According to r2SCAN, ordered Ba1.5Sr0.5PbS4 [C2] has an average nearest-neighbor distance at the 4-coordinate Pb site of 2.513 angstrom.